DFT results

non-crystalline Nb22.5Hf7.1O70.4 by r²SCAN+rVV10 (remark: a learned potential made the glass) => vibrational entropy at 300 K 2.37 k_B per atom, zero-point energy 71.2 meV/atom
Hf3Pd4Si4 (Immm) by r2SCAN => energy above hull 41 meV/atom, cohesive energy 5.78 eV/atom, states at Fermi level 0.18 per eV per atom, unenhanced Sommerfeld coefficient 4.7 mJ/(mol K²), density 10.22 g/cm³, formation energy with spin-orbit coupling -0.850 eV/atom
Zr2AuGa2 (C2/m) by r2SCAN => energy above hull 24 meV/atom, cohesive energy 4.77 eV/atom, states at Fermi level 0.35 per eV per atom, unenhanced Sommerfeld coefficient 4.20 mJ/(mol K²), density 9.21 g/cm³, formation energy with spin-orbit coupling -0.693 eV/atom
Pd4Pt4Sn (I4/mmm) by PBEsol+DMFT => electronic heat capacity coefficient γ 26.406 mJ/(mol K²)
Ta3Ni2 (I4/mmm), (110) surface, 6.7 Å film by PBEsol+DMFT => electronic heat capacity coefficient γ 20.260 mJ/(mol K²)
ZrNi4Zn (F-43m) by r2SCAN => energy above hull 0.0 meV/atom, cohesive energy 4.70 eV/atom, states at Fermi level 0.57 per eV per atom, unenhanced Sommerfeld coefficient 8.10 mJ/(mol K²), density 8.60 g/cm³
Ti2Cr3Mn (R-3m) by r2SCAN => energy above hull 86 meV/atom, cohesive energy 3.80 eV/atom, states at Fermi level 0.43 per eV per atom, unenhanced Sommerfeld coefficient 6.06 mJ/(mol K²), density 6.46 g/cm³
CrB (Pnma) by r2SCAN => energy above hull 32 meV/atom, cohesive energy 5.23 eV/atom, states at Fermi level 0.87 per eV per atom, unenhanced Sommerfeld coefficient 4.10 mJ/(mol K²), density 6.18 g/cm³ [experiment: CrB (Cmcm): density 6.14 g/cm³]
TmMn2 (P6_3/mmc) by r2SCAN => energy above hull 10 meV/atom, states at Fermi level 0.73 per eV per atom, unenhanced Sommerfeld coefficient 5.19 mJ/(mol K²), density 8.03 g/cm³, net moment without 4f moments 0.00 μB per formula unit
amorphous Sb17Ga7Se76 by r²SCAN+rVV10 (remark: a learned potential made the glass) => vibrational entropy at 300 K 5.26 k_B per atom, zero-point energy 23.7 meV/atom
MgBeAl2Si2N6 (P1) by first-order quasi-harmonic phonons in HSE06 (with r²SCAN's k-mesh correction) => mean linear thermal expansion at 300 K by HSE06 3.9 10⁻⁶/K, mean linear thermal expansion from 300 to 1000 K by HSE06 5.8 10⁻⁶/K, mean Grüneisen parameter at 300 K by HSE06 0.95, thermal pressure coefficient at 300 K by HSE06 2.32 MPa/K, Reuss bulk modulus at 300 K by HSE06 199.6 GPa, heat capacity at constant pressure at 300 K by HSE06 175 J/(mol K)
CuAl with 1 of 10 Cu atoms replaced by Ag and 5 of 10 Al atoms by Pb by r2SCAN (remark: it fails the test of stability) => volume change on forming from the elements 1.26 %, heat of formation 0.0374 eV/atom, energy above competing phases 0.1998 eV/atom